Computed values

LAK predicts that NiBaF$_{4}$ (Cmc2$_{1}$, No. 36) (remark: other calculations of this phase find no net moment) has a net magnetic moment per f.u. of 2.00 μB.
r2SCAN predicts that HfCs$_{2}$O$_{3}$ (Cmcm, No. 63) has a net magnetic moment per f.u. of 0.00 μB.
r2SCAN gives AlPtRhNi (I-4m2, No. 119) a net magnetic moment of 1.47 μB/formula unit.
PBEsol gives Ag14MnAu (P-1) (remark: another spin order may be lower) a magnetic moment of 4.17 μB/formula unit.
PBE predicts that kagome LuMn6Sn6 (P6/mmm) (remark: other calculations of this phase find no net moment) has a magnetic moment of 12.69 μB/formula unit.
r2SCAN predicts that AlTmCO (P6$_{3}$mc, No. 186) (remark: 4f moments left out) has a magnetic moment of 0.00 μB per formula unit.
optB86b-vdW+U predicts that spinel Fe$_{2}$MnO$_{4}$ has a total magnetic moment per formula unit of 5.00 μB.
r²SCAN+U gives PbSn(BO3)2 (R-3) a magnetic moment of 0.00 μB per formula unit.
r2SCAN predicts that InAgBa$_{4}$ (P4/mmm, No. 123) has a net magnetic moment per f.u. of 1.05 μB.
r2SCAN predicts that Sn$_{4}$Fe$_{8}$NbTa$_{2}$Ti (P4/mmm, No. 123) has a total magnetic moment of 0.00 μB per formula unit.
r²SCAN-L predicts that Mn$_{2}$BaC$_{2}$ (I4/mmm, No. 139) (remark: other calculations of this phase find no net moment) has a magnetic moment of 2.46 μB per formula unit.
optB86b-vdW predicts that schafarzikite (FeSb$_{2}$O$_{4}$) (remark: in its own antiferromagnetic order) has a net magnetic moment of 0.00 μB per formula unit.
r²SCAN+D3(BJ)-ATM predicts that HfZrVS6 (Cm) (remark: another spin order may be lower) has a net moment of 1.00 μB/formula unit.
MS2 predicts that CrFeLuO$_{4}$ (R3m, No. 160) (remark: another spin order may be lower) has a total magnetic moment of 7.6 μB per formula unit.
r2SCAN predicts that TiSiAs (P4/nmm, No. 129) has a net magnetic moment per f.u. of 0.00 μB.
vdW-DF3-opt2 gives NiGd (Cmcm, No. 63) (remark: in its own antiferromagnetic order) a net magnetic moment of 0.00 μB per formula unit.
WC predicts that PtCrTe$_{2}$ (P-3m1, No. 164) (remark: another spin order may be lower) has a net magnetic moment per f.u. of 3.27 μB.
PBEsol+SOC gives InTiAg$_{2}$O$_{4}$ (C2/m, No. 12) (remark: not the ground state) a magnetic moment of 0.00 μB/formula unit.
r²SCAN+rVV10 predicts that RuSF2 (P21) (remark: the magnetic order is undecided) has a net magnetic moment of 0.00 μB per formula unit.
LDA gives Mg2MnIBr5 (Cm) (remark: another spin order may be lower) a net moment per formula unit of 5.00 μB.
PBEsol predicts that CuCoRu (P-3m1, No. 164) (remark: another spin order may be lower) has a total magnetic moment per formula unit of 1.45 μB.
optB88-vdW gives Ca2RuIrO6 (C2/m) (remark: other calculations of this phase find no net moment) a magnetic moment of 0.77 μB per formula unit.
r2SCAN gives AuPtO$_{4}$ (P2$_{1}$/c, No. 14) a total magnetic moment of 0.00 μB/formula unit.
r²SCAN+rVV10 gives MoAuAsS (P3m1) a net magnetic moment per f.u. of 0.00 μB.